Simulation summary

PbCd3Se2S2 (space group C2), +1.5% shear strain between [001] and [010] | DFT (PBEsol) | lowest optical phonon at the zone centre (negative if imaginary) 32.90 cm⁻¹ | mean electronic relative permittivity 7.224 | long-wavelength refractive index (mean over directions) 2.688